Simulation summary

1. α-CuInSe2: r2SCAN mean coefficient of linear thermal expansion at T = 300 K 8.226 10⁻⁶/K, average Grüneisen parameter at 300 K 0.926, Cp (300 K) 96.32 J/(mol K), entropy at 298.15 K 159.00 J/(mol K); vs observed: linear thermal expansion coefficient = 6.6 10⁻⁶/K, standard entropy = 163 J/(mol K) (298 K, EMF)
2. LaTiO in P4/nmm: PBEsol+DMFT Sommerfeld constant 11.388 mJ/(mol K²)
3. Cr3Se3S in Cm: r2SCAN Cv (T = 50 K) 38.5 J/(mol K), Cv (T = 100 K) 100.8 J/(mol K), Cv (T = 200 K) 149.1 J/(mol K), Cv (T = 298 K) 162.4 J/(mol K), Cv (T = 600 K) 171.5 J/(mol K), Cv (T = 1000 K) 173.6 J/(mol K)
4. Ni(C2H8N2)(C2O4) in C2/m: r2SCAN+rVV10 phonon contribution to the entropy (T = 50 K) 15 J/(mol K), phonon contribution to the entropy (T = 100 K) 53 J/(mol K), phonon contribution to the entropy (T = 200 K) 131 J/(mol K), phonon contribution to the entropy (T = 298 K) 200 J/(mol K), phonon contribution to the entropy (T = 600 K) 370 J/(mol K), phonon contribution to the entropy (T = 1000 K) 542 J/(mol K)
5. Co4Ni3Cu in P2/m: PBEsol+DMFT Sommerfeld constant 141.28 mJ/(mol K²)
6. Y2FeC in Immm: r2SCAN+rVV10 energy above the ground-state hull 55 meV/atom, E_coh 5.60 eV atom⁻¹, total DOS at the Fermi energy 0.45 per eV per atom, unenhanced Sommerfeld coefficient γ 4.24 mJ/(mol K²), ρ 4.83 g/cm3
7. FeCo2AlC in P4/mmm, -1% biaxial strain in the (100) plane: PBEsol+DMFT Sommerfeld constant 20.990 mJ/(mol K²)
8. Sr2(O2)F2 in C2/m: r2SCAN, harmonic ω_upper/ω_lower of the lowest phonon gap (r2SCAN, 1 if none) 2.15, r2SCAN-calculated energy of zero-point motion 46.7 meV/atom, S_vib(298 K, r2SCAN) 157.2 J/(mol K)